First-principles data

When Hf2 K3 Mg1 Te10 Ti2 (P-1) (double counting: fixed, bands: r2scan, kelvin: 600) is calculated with r2SCAN+DMFT at 600 K with a fixed double counting, paramagnetic, the paramagnetic DMFT band gap is 0.0 eV, the largest long-lived local moment along one axis in paramagnetic DMFT is 0.50 μ_B and the largest unscreened (instantaneous) local moment along one axis within DMFT is 1.50 μ_B.
When Ni2Pd3 (P4/nmm) (double counting: fixed, bands: r2scan, kelvin: 600) is calculated with r2SCAN+DMFT at 600 K with a fixed double counting, paramagnetic, the paramagnetic DMFT band gap is 0.0 eV, the largest long-lived local moment along one axis in paramagnetic DMFT is 0.41 μ_B and the largest unscreened (instantaneous) local moment along one axis within DMFT is 1.05 μ_B.